When K₂HgSiSe₄ (space group I-42m) is calculated with r2SCAN+rVV10, Reuss's bound at 300 K, the r2SCAN+rVV10 bulk modulus (Reuss average) at 300 K is 24 GPa.